DFT results

monoclinic Ag2HgZnF6 (P2_1/c); DFT-r2SCAN; volume of the unit cell: 278.4 Å³; number of formula units Z: 2
monoclinic MgCd3TeS2Se (Pm); DFT-PBEsol; volume of the unit cell: 218.2 Å³; number of formula units Z: 1
monoclinic ordered BaZn0.25Cd0.75OSe (Pm); DFT-r2SCAN; volume of the unit cell: 384.8 Å³; number of atoms in the cell: 16; volume per atom: 24.05 Å³
Cu2Al2Te3Se (C2); r2SCAN+rVV10; volume of the unit cell (16 atoms): 408.8 Å³; volume per atom: 25.55 Å³
orthorhombic Mg2InSbN4 (Pmn2_1); r2SCAN+rVV10; volume of the unit cell (16 atoms): 221.1 Å³
monoclinic Zn2Si2PSb2As (C2); PET-MAD-S 1.6+D3(BJ) (machine-learned potential); volume of the unit cell: 371.8 Å³; number of formula units Z: 2; volume per atom: 23.24 Å³
ScVPSb (P63mc); DFT-PBE; volume of the unit cell (Z = 2): 149.5 Å³
Cu2NiO3 (Pmmn); DFT-r2SCAN; volume of the unit cell: 116.9 Å³; number of atoms in the cell: 12
monoclinic SrGaP2O8 (C2/m); DFT-PBEsol; volume of the unit cell: 304.2 Å³; number of atoms in the cell: 24
monoclinic CaGeTe2 (C2/m); PET-MAD-S 1.6 (machine-learned potential); volume of the unit cell: 240.0 Å³; number of formula units Z: 2
K4Be4AsP3 (Imm2); DFT-r2SCAN; volume of the unit cell: 509.9 Å³; number of formula units Z: 2
Ti8MgCd3 (C2/m); DFT-r2SCAN; volume of the unit cell (24 atoms): 437.8 Å³
tetragonal Pt4Pd5 (I4/mmm); DFT-r2SCAN; volume of the unit cell: 274.9 Å³; number of atoms in the cell: 18
orthorhombic Ag4CdHgBr8 (Amm2); DFT-PBEsol; volume of the unit cell: 859.6 Å³; number of formula units Z: 2
Heusler Pd2ZrAl; vdW-DF3-opt2; volume of the unit cell (16 atoms): 264.5 Å³
orthorhombic BaRhGa3 (Imma); DFT-r2SCAN; volume of the unit cell (20 atoms): 442.0 Å³
cubic Co3GaC (Pm-3m); DFT-r2SCAN; volume of the unit cell (Z = 1): 50.45 Å³
MoPt2-type VPt2 (Immm); DFT-PBEsol; volume of the unit cell: 84.99 Å³; number of formula units Z: 2
orthorhombic AlZn (Pmma); SevenNet-0 (machine-learned potential); volume of the unit cell (4 atoms): 64.01 Å³
orthorhombic NaSbS3 (Cmc2_1); DFT (LDA); volume of the unit cell (20 atoms): 428.4 Å³
SrMgSe2 (R3m); DFT-r2SCAN; volume of the unit cell (hexagonal axes): 304.5 Å³; number of atoms in the cell: 12; volume per atom: 25.38 Å³
hexagonal RbLuO2 (P6_3/mmc); PET-OMAD-S (machine-learned potential); volume of the unit cell (Z = 2): 127.3 Å³; volume per atom: 15.91 Å³
trigonal TaO2 (P-3m1); DFT (LDA); volume of the unit cell (Z = 1): 35.62 Å³
monoclinic MgMn2Fe2(PO4)4 (Pm); r2SCAN+U; volume of the unit cell: 295.2 Å³; number of formula units Z: 1
W3Mo2 (C2/m); PET-OMat-S (machine-learned potential); volume of the unit cell: 160.2 Å³; number of formula units Z: 2; volume per atom: 16.02 Å³
orthorhombic ZrBe2 (Imma); DFT-r2SCAN; volume of the unit cell (24 atoms): 328.3 Å³
orthorhombic ScAl4P3Se3 (Pmm2); DFT-PBEsol; volume of the unit cell: 257.6 Å³; number of formula units Z: 1
Cs3CoF6 (Fm-3m); r2SCAN+U; volume of the unit cell: 837.2 Å³; number of formula units Z: 4
hexagonal Rn (P6_3/mmc); r2SCAN+rVV10; volume of the unit cell: 125.2 Å³; number of atoms in the cell: 2
Y3CuGeO7 (P63); DFT-r2SCAN; volume of the unit cell (Z = 2): 292.8 Å³
trigonal GaAl2P3 (P3m1); GFN1-xTB (tight binding); volume of the unit cell: 130.5 Å³; number of formula units Z: 1
tetragonal La2RhAu3Al4 (P-4m2); DFT-r2SCAN; volume of the unit cell (10 atoms): 202.8 Å³; volume per atom: 20.28 Å³